compound & symmetry & theory & remark & net magnetic moment [μB per formula unit] \\
\hline
K$_{3}$BiO$_{4}$ & P$\bar{1}$, #2 & r²SCAN & - & 0.00 \\
CaPdBr$_{6}$ & R$\bar{3}$, #148 & rev-vdW-DF2 & - & 0.00 \\
LiFeSi3O8 & P-1 & r2SCAN+U & - & 0.00 \\
wurtzite magnesium monoxide & P6$_{3}$mc, #186 & r²SCAN & - & 0.00 \\
Mn$_{2}$Fe$_{5}$ & P$\bar{1}$, #2 & r²SCAN & - & 12.85 \\
Ta$_{3}$NbC$_{4}$ & Pm$\bar{3}$m, #221 & r²SCAN & - & 0.00 \\
Tb3Ni6Ge2 & Im-3m & r²SCAN & 4f moments left out & 0.00 \\
NiPt5Al2 & I4/mmm & HSE06 & another spin order may be lower & 1.80 \\
Zn$_{3}$SnO$_{5}$ & Pbcm, #57 & r2SCAN+rVV10 & - & 0.00 \\
Cd$_{3}$MnSe$_{4}$ & P3m1, #156 & r2SCAN+rVV10 & - & 0.00 \\
Sr$_{6}$Y$_{2}$Al$_{4}$O$_{15}$ & C2, #5 & r²SCAN & - & 0.00 \\
Ba2Fe3HP6O22 & P-1 & r2SCAN+U & - & 0.00 \\
Na$_{2}$(NO$_{2}$)(NO$_{3}$) & C2, #5 & r²SCAN & - & 0.00 \\
Th$_{2}$Rh$_{6}$Be & Fm$\bar{3}$m, #225 & r²SCAN & - & 0.00 \\
CuC5O2N2H3Br & Pmc21 & r2SCAN+rVV10 & the magnetic order is undecided & 1.00 \\
BaMnFeP2 & I-4m2 & BEEF-vdW & doubtful & 1.06 \\
SrCa2CdO4 & Cmmm & HSEsol & - & 0.00 \\
Nb$_{2}$MoReS$_{8}$ & P3m1, #156 & r²SCAN & another spin order may be lower & 2.11 \\
Nb$_{3}$Si$_{5}$As & C2, #5 & r2SCAN+rVV10 & - & 0.00 \\
strontium pyrotantalate (Sr$_{2}$Ta$_{2}$O$_{7}$) & Fd$\bar{3}$m, #227 & r2SCAN+rVV10 & - & 0.00 \\
Y$_{2}$P$_{4}$O$_{13}$ & C222$_{1}$, #20 & r²SCAN & - & 0.00 \\
Cd$_{3}$Fe$_{9}$O$_{16}$ & Cc, #9 & r2SCAN+U & the magnetic order is undecided & 0.00 \\
zircon-type dysprosium orthoarsenate & - & PBEsol & other calculations of this phase find no net moment & 5.00 \\
Hf$_{2}$Zr$_{2}$C$_{3}$Bi$_{2}$ & P$\bar{3}$m1, #164 & r²SCAN & - & 0.00 \\
BaFeSi$_{4}$O$_{10}$ & P4/ncc, #130 & r2SCAN+U & the magnetic order is undecided & 4.0 \\
CrP2 & Pnnm & r²SCAN & - & 0.00 \\
MoSiN$_{4}$ & P$\bar{6}$m2, #187 & r²SCAN & - & 0.00 \\
HfReSi & P-62m & r²SCAN & - & 0.00 \\
TiFeIrAl & F$\bar{4}$3m, #216 & r²SCAN & - & 0.00 \\
Tl$_{4}$WO$_{5}$ & I4, #79 & r2SCAN+U & - & 0.00 \\
Eu3In2P4 & Pnnm & optB86b-vdW & - & 20.89 \\
Sr8Ca2Ag & Immm & r²SCAN & - & 1.0 \\